K3Na2SnP3 in Cmce, No. 64, Na monovacancy, Wyckoff position 8d at (0.08, 0, 0), chemical potential limit that minimizes the defect formation energy by r2SCAN+rVV10 with HSE06 band edges (remark: further charges may be stable) -> charge-state 0 formation energy (EF at the VB maximum) 1.25 eV, charge-state -1 formation energy (EF at the VB maximum) 1.85 eV
SrHfPt in P4/nmm by rev-vdW-DF2 (remark: doubtful: it includes the strain energy of another functional's geometry) -> formation energy from the elements -0.74 eV/atom
CsGdZnSe3 in Cmcm, No. 63 by r2SCAN+rVV10 -> RMS atomic displacement (Zn, a axis, 298 K) 0.116 angstrom, Zn rms displacement from equilibrium along b, ⟨u_b²⟩^(1/2), at 298 K 0.133 angstrom, rms displacement of Zn along c at 298 K 0.102 angstrom, RMS atomic displacement (Se, a axis, 298 K) 0.100 angstrom, Se rms displacement from equilibrium along b, ⟨u_b²⟩^(1/2), at 298 K 0.112 angstrom, rms displacement of Se along c at 298 K 0.103 angstrom
MnOBr in Pmmn, No. 59 by hybrid DFT (HSE06) -> calculated band gap 0.00 eV
Ti5RhZn4 in P4/mmm by DFT (r2SCAN) -> average atomic basin volume of titanium from Bader analysis 11.5 Å^3, average atomic basin volume of rhodium from Bader analysis 21.0 Å^3, average atomic basin volume of zinc from Bader analysis 18.2 Å^3
L12 Fe3Ga in Pm-3m, No. 221, ε_[110] = +1%, uniaxial by DFT (r2SCAN) -> density of electronic states g(E) within roughly 0.2 eV on either side of the Fermi level 0.393 states/eV per atom, mean Fermi speed 3.634 10⁵ m/s, spin polarization around the Fermi energy -40.44 %, largest single-site spin moment (m_max) 2.597 μ_B, energy difference ΔE with respect to the unstrained lattice 0.462 meV atom⁻¹, longitudinal stress in uniaxial tension (+) or compression (−) 1.020 GPa; vs expt.: unstrained Fe3Ga (Fm-3m): ordered moment 1.5 μB (for Fe, 298 K, site A)
Tl3PmEr2Se6 in C2/m, No. 12 by r2SCAN+rVV10 shifted to the HSE06 gap (remark: 4f levels left out) -> calculated absorption onset relative to the band gap 1.10 eV, direct optical absorption onset E_onset at 10 μm⁻¹ 3.39 eV, direct-transition absorption coefficient α(589 nm) 0.016 per μm, photovoltaic efficiency limit of a 0.5 μm film from direct optical transitions 4.3 %
ordered Mg0.25Cd0.25Zn0.25Hg0.25Se in Pmm2, No. 25, m/n superlattice, m = 1, n = 1 by MN15 -> calculated band gap 2.70 eV